First-principles data

When Sc5In4Ge (P4/mmm) is calculated with DFT (r2SCAN), the unit cell volume is 216.5 Å³ and the number of atoms in the cell is 10.

We ran PBE+D3(BJ) on Al4P2BiSb (Pmm2) and found that its cell volume V (Z = 1) is 201.7 Å³.

We ran vdW-DF3-opt2 on ordered K0.5Na0.5CuBr2 (I222) and found that its cell volume V (16 atoms) is 447.8 Å³.

When BaSc2SnO6 (P4/mmm) is calculated with MACE-MPA-0 (machine-learned potential), the volume of the conventional unit cell is 141.5 Å³ and the number of formula units Z is 1.